Calculated properties

* Cd4S2SeTe (space group Amm2): DFT-PBEsol lowest zone-center optical phonon frequency (negative if imaginary) 29.60 cm⁻¹
* monoclinic O3Y2, +2.25% uniaxial strain along [100]: DFT-r2SCAN lowest zone-center optical phonon frequency (negative if imaginary) 93.20 cm⁻¹
* yttrium zinc silicide (Y3Zn2Si) (space group P4/mmm, tetragonal), on the lattice of Y3Zn2Ga: DFT-PBEsol lowest zone-center optical phonon frequency (negative if imaginary) 66.38 cm⁻¹
* CoPt3 intermetallic (space group I4/mmm, tetragonal): PET-OMat-S (machine-learned potential) lowest zone-center optical phonon frequency (negative if imaginary) 95.92 cm⁻¹
* TiPdNiAu intermetallic (space group I-4m2, tetragonal): DFT-r2SCAN lowest zone-center optical phonon frequency (negative if imaginary) 145.1 cm⁻¹, ρ_ab (phonon-limited, 300 K) 12.17 μΩ-cm, ρ_ph(300 K) along c 9.428 μΩ-cm, electron-phonon coupling strength λ 0.161, electronic mean free path at T = 300 K 13.79 nm
* TiWMoCo intermetallic (space group Imm2, orthorhombic): PET-OMat-S (machine-learned potential) lowest zone-center optical phonon frequency (negative if imaginary) 121.7 cm⁻¹
* WAu3 intermetallic (space group P6_3/mmc, hexagonal): DFT-PBEsol lowest zone-center optical phonon frequency (negative if imaginary) -36.57 cm⁻¹